Simulation summary

Within r2SCAN meta-GGA, C1 Ga1 Mn2 Y1 (Cmcm) is found to have a plasma frequency of 1.97 eV, a rms Fermi velocity of 2.71 ×10⁵ m/s, a resistivity times mean free path of 35.9 ×10⁻¹⁶ Ω m², a lowest plasma frequency of 1.38 eV, a highest plasma frequency of 2.28 eV and a resistivity times mean free path along best axis of 26.3 ×10⁻¹⁶ Ω m².
Within r2SCAN meta-GGA, ruthenium monoboride (I4_1md) is found to have a plasma frequency of 4.74 eV, a rms Fermi velocity of 3.81 ×10⁵ m/s, a resistivity times mean free path of 9.70 ×10⁻¹⁶ Ω m², a lowest plasma frequency of 3.74 eV, a highest plasma frequency of 5.17 eV and a resistivity times mean free path along best axis of 9.47 ×10⁻¹⁶ Ω m².
I6 In2 Na1 Pb1 (R3) was studied in r2SCAN+rVV10, where its plasma frequency equals 1.49 eV, its rms Fermi velocity equals 3.18 ×10⁵ m/s, its resistivity times mean free path equals 76.3 ×10⁻¹⁶ Ω m², its lowest plasma frequency equals 0.88 eV, its highest plasma frequency equals 1.71 eV and its resistivity times mean free path along best axis equals 60.8 ×10⁻¹⁶ Ω m².
Within r2SCAN meta-GGA, Ge2 La4 Ni1 (P2_1/m) is found to have a plasma frequency of 1.44 eV, a rms Fermi velocity of 2.21 ×10⁵ m/s, a resistivity times mean free path of 56.7 ×10⁻¹⁶ Ω m², a lowest plasma frequency of 1.12 eV, a highest plasma frequency of 1.57 eV and a resistivity times mean free path along best axis of 47.4 ×10⁻¹⁶ Ω m².
Within r2SCAN meta-GGA, Au2 Sb1 Te1 (R3m) is found to have a plasma frequency of 6.16 eV, a rms Fermi velocity of 9.53 ×10⁵ m/s, a resistivity times mean free path of 13.2 ×10⁻¹⁶ Ω m², a lowest plasma frequency of 5.79 eV, a highest plasma frequency of 6.34 eV and a resistivity times mean free path along best axis of 12.7 ×10⁻¹⁶ Ω m².
Pt4 Sc2 Si3 Zn1 (P-4m2) was studied in r2SCAN meta-GGA, where its plasma frequency equals 3.95 eV, its rms Fermi velocity equals 4.12 ×10⁵ m/s, its resistivity times mean free path equals 14.7 ×10⁻¹⁶ Ω m², its lowest plasma frequency equals 3.38 eV, its highest plasma frequency equals 4.21 eV and its resistivity times mean free path along best axis equals 12.5 ×10⁻¹⁶ Ω m².
Within r2SCAN+rVV10, Am2 Cl8 Cs3 (P-1) is found to have a plasma frequency of 0.29 eV, a rms Fermi velocity of 0.44 ×10⁵ m/s, a resistivity times mean free path of 282 ×10⁻¹⁶ Ω m², a lowest plasma frequency of 0.03 eV, a highest plasma frequency of 0.49 eV and a resistivity times mean free path along best axis of 95.7 ×10⁻¹⁶ Ω m².
Within r2SCAN meta-GGA, Mg3 Y4 (P6/mmm) is found to have a plasma frequency of 3.62 eV, a rms Fermi velocity of 3.08 ×10⁵ m/s, a resistivity times mean free path of 12.5 ×10⁻¹⁶ Ω m², a lowest plasma frequency of 2.92 eV, a highest plasma frequency of 3.92 eV and a resistivity times mean free path along best axis of 11.3 ×10⁻¹⁶ Ω m².
Within r2SCAN meta-GGA, Ag1 Ga2 In1 La1 (I-4m2) is found to have a plasma frequency of 4.01 eV, a rms Fermi velocity of 7.33 ×10⁵ m/s, a resistivity times mean free path of 23.9 ×10⁻¹⁶ Ω m², a lowest plasma frequency of 3.21 eV, a highest plasma frequency of 4.36 eV and a resistivity times mean free path along best axis of 22.1 ×10⁻¹⁶ Ω m².
In1 Ni1 Rh1 Y1 (F-43m) was studied in r2SCAN meta-GGA, where its plasma frequency equals 5.05 eV, its rms Fermi velocity equals 4.40 ×10⁵ m/s, its resistivity times mean free path equals 10.0 ×10⁻¹⁶ Ω m² and its spin polarisation of current equals 35 %.
Within r2SCAN meta-GGA, Sc2Pd3Al (P-3m1) is found to have a plasma frequency of 4.58 eV, a rms Fermi velocity of 4.82 ×10⁵ m/s, a resistivity times mean free path of 12.0 ×10⁻¹⁶ Ω m², a lowest plasma frequency of 4.44 eV, a highest plasma frequency of 4.84 eV and a resistivity times mean free path along best axis of 10.9 ×10⁻¹⁶ Ω m².
Y4MgPdZn2 (R-3m) was studied in r2SCAN meta-GGA, where its plasma frequency equals 3.30 eV, its rms Fermi velocity equals 3.88 ×10⁵ m/s, its resistivity times mean free path equals 19.2 ×10⁻¹⁶ Ω m², its lowest plasma frequency equals 3.10 eV, its highest plasma frequency equals 3.40 eV and its resistivity times mean free path along best axis equals 18.2 ×10⁻¹⁶ Ω m².
Within r2SCAN meta-GGA, Al2 Pd3 Pt4 (C2/m) is found to have a plasma frequency of 4.20 eV, a rms Fermi velocity of 4.31 ×10⁵ m/s, a resistivity times mean free path of 13.3 ×10⁻¹⁶ Ω m², a lowest plasma frequency of 3.73 eV, a highest plasma frequency of 4.87 eV and a resistivity times mean free path along best axis of 10.8 ×10⁻¹⁶ Ω m².
Within r2SCAN meta-GGA, Ag6 Al2 Sr1 (P4/mmm) is found to have a plasma frequency of 5.38 eV, a rms Fermi velocity of 7.74 ×10⁵ m/s, a resistivity times mean free path of 14.0 ×10⁻¹⁶ Ω m², a lowest plasma frequency of 4.71 eV, a highest plasma frequency of 5.69 eV and a resistivity times mean free path along best axis of 12.4 ×10⁻¹⁶ Ω m².
Within r2SCAN meta-GGA, Sb1 Ti3 (Pmmn) is found to have a plasma frequency of 2.14 eV, a rms Fermi velocity of 2.01 ×10⁵ m/s, a resistivity times mean free path of 23.6 ×10⁻¹⁶ Ω m², a lowest plasma frequency of 1.09 eV, a highest plasma frequency of 2.67 eV and a resistivity times mean free path along best axis of 15.6 ×10⁻¹⁶ Ω m².
Within r2SCAN meta-GGA, Ag1 Cu1 Ga1 Mg1 (F-43m) is found to have a plasma frequency of 7.96 eV, a rms Fermi velocity of 13.5 ×10⁵ m/s and a resistivity times mean free path of 10.6 ×10⁻¹⁶ Ω m².
Within r2SCAN meta-GGA, Ag2 La3 Pd7 (R-3m) is found to have a plasma frequency of 2.86 eV, a rms Fermi velocity of 3.52 ×10⁵ m/s, a resistivity times mean free path of 22.7 ×10⁻¹⁶ Ω m², a lowest plasma frequency of 2.36 eV, a highest plasma frequency of 3.65 eV and a resistivity times mean free path along best axis of 14.3 ×10⁻¹⁶ Ω m².
Within r2SCAN+U, Ag2 Ni2 O6 Rh1 (C2/m) is found to have a plasma frequency of 1.48 eV, a rms Fermi velocity of 1.80 ×10⁵ m/s, a resistivity times mean free path of 44.7 ×10⁻¹⁶ Ω m², a lowest plasma frequency of 1.21 eV, a highest plasma frequency of 1.70 eV and a resistivity times mean free path along best axis of 35.4 ×10⁻¹⁶ Ω m².
Within r2SCAN meta-GGA, HfTa4Ir5 (P4/mmm) is found to have a plasma frequency of 6.75 eV, a rms Fermi velocity of 6.35 ×10⁵ m/s, a resistivity times mean free path of 7.40 ×10⁻¹⁶ Ω m², a lowest plasma frequency of 6.29 eV, a highest plasma frequency of 6.97 eV and a resistivity times mean free path along best axis of 6.69 ×10⁻¹⁶ Ω m².
Al4 Au3 Cu1 Sr2 (P-4m2) was studied in r2SCAN meta-GGA, where its plasma frequency equals 4.85 eV, its rms Fermi velocity equals 6.53 ×10⁵ m/s, its resistivity times mean free path equals 14.1 ×10⁻¹⁶ Ω m², its lowest plasma frequency equals 3.52 eV, its highest plasma frequency equals 5.39 eV and its resistivity times mean free path along best axis equals 11.2 ×10⁻¹⁶ Ω m².
As1 Hf1 Ti2 (Cmcm) was studied in r2SCAN meta-GGA, where its plasma frequency equals 2.62 eV, its rms Fermi velocity equals 2.81 ×10⁵ m/s, its resistivity times mean free path equals 21.5 ×10⁻¹⁶ Ω m², its lowest plasma frequency equals 1.64 eV, its highest plasma frequency equals 3.86 eV and its resistivity times mean free path along best axis equals 10.1 ×10⁻¹⁶ Ω m².
Within r2SCAN meta-GGA, Mg2 Pd1 Sn2 (C2/m) is found to have a plasma frequency of 4.05 eV, a rms Fermi velocity of 7.21 ×10⁵ m/s, a resistivity times mean free path of 23.5 ×10⁻¹⁶ Ω m², a lowest plasma frequency of 3.36 eV, a highest plasma frequency of 4.88 eV and a resistivity times mean free path along best axis of 17.6 ×10⁻¹⁶ Ω m².
Ni2 Sn1 Sr1 (R-3m) was studied in r2SCAN meta-GGA, where its plasma frequency equals 5.02 eV, its rms Fermi velocity equals 6.13 ×10⁵ m/s, its resistivity times mean free path equals 12.5 ×10⁻¹⁶ Ω m², its lowest plasma frequency equals 2.15 eV, its highest plasma frequency equals 5.96 eV and its resistivity times mean free path along best axis equals 9.03 ×10⁻¹⁶ Ω m².
Within r2SCAN meta-GGA, Zr4Pd2N (Fd-3m) is found to have a plasma frequency of 2.04 eV, a rms Fermi velocity of 2.09 ×10⁵ m/s and a resistivity times mean free path of 26.2 ×10⁻¹⁶ Ω m².